Calculated properties

We ran N12 on RuPd5 [P-62m] and found that its average DOS within approximately ±0.2 eV of the Fermi level is 1.995 states/eV per atom.
We ran B3LYP on chalcopyrite ZnSnP₂ and found that its optical dielectric constant is 10.1. Experimentally, it has an electronic permittivity of 8.08 (chalcopyrite, 300 K).
When the WO₂ (111)–Cd (0001) interface is calculated with r²SCAN+rVV10, the ideal work of separation (W_sep) is 1.10 J/m2, the work of adhesion (capped at twice the metal surface energy) is 0.92 J/m2, the wetting angle θ is 0 ° and the equilibrium interfacial distance d_0 is 2.40 Å.
When the silicon vacancy (V_Si) in BaZn₂Si₂O₇ [Cmcm] (Δμ at the growth limit of lowest defect ΔH_f) is calculated with r²SCAN with HSE06 band edges, the ΔE_f(q = -4) with the Fermi energy at the VBM is 18.28 eV.
We ran r²SCAN on YTaRh₂ [P4/mmm] and found that its density of states at the Fermi level with spin-orbit coupling is 0.80 per eV per atom and its cohesive energy per atom with spin-orbit coupling (SOC) is 6.16 eV per atom.
When Y2IrSi3 [P63/mmc] is calculated with r²SCAN, the V_zz(Si) is -2.07 ×10²¹ V/m².
When the neutral tantalum vacancy (V_Ta) (8-fold site) in Ta₄Mn₅Al [P4/mmm] (calculated in a cell of 40 atoms) is calculated with SOGGA, the average DOS within approximately ±0.4 eV of the Fermi level is 0.834 states/eV per atom and the spin polarization near the Fermi level is -41.72 %.
When the interface of β-Ga₂O₃ with β-AlIn₀.₂₅Ga₀.₇₅O₃, coherently strained to (2̄01)-oriented β-Ga₂O₃ is calculated with a dielectric-dependent hybrid + spin-orbit coupling (remark: this method failed a lab check: barrier for holes), the VBO (first layer − the second layer) is 0.0388 eV.
When CsReF₆ [R3̄] is calculated with r²SCAN, the F_vib(50 K) is 45 meV atom⁻¹, the F_vib(100 K) is 39 meV atom⁻¹, the F_vib(200 K) is 18 meV atom⁻¹, the F_vib(298 K) is -13 meV atom⁻¹, the F_vib(600 K) is -147 meV atom⁻¹ and the F_vib(1000 K) is -382 meV atom⁻¹.
When B₃NO₆ [C2] is calculated with r²SCAN, the calculated density is 1.32 g cm⁻³ and the cohesive energy per atom is 5.91 eV per atom.
When InN is calculated with r²SCAN, the V_zz(In) is 1.20 ×10²¹ V/m², the In-site field-gradient asymmetry parameter is 0.00, the In quadrupolar coupling magnitude is 22.5 MHz, the highest zero-field quadrupole resonance frequency of the In nuclei is 3.74 MHz, the V_zz(N) is -0.079 ×10²¹ V/m² and the N-site field-gradient asymmetry parameter is 0.00.
When the barium self-interstitial (Baᵢ) in BaCu₂Se₂ [Pnma] (Δμ at the growth limit of lowest defect ΔH_f) is calculated with r²SCAN with HSE06 band edges (remark: further charges may be stable), the defect formation enthalpy with the Fermi energy at midgap is 6.11 eV.